beta-zinc tetraborate, gap: G0W0, wavelength: 193, thickness: 500 by r2SCAN with independent particles and G0W0's gap, at 193 nm → index of refraction at λ = 193 nm (if hν is below the direct bandgap) 1.77, birefringence at 193 nm (if below the direct band gap) 0.027